First-principles data

Nb$_4$N$_5$ (space group I4/m, No. 87)
functional: anisotropic Eliashberg theory in PBEsol
critical temperature within the anisotropic Migdal–Eliashberg formalism: 8.2 K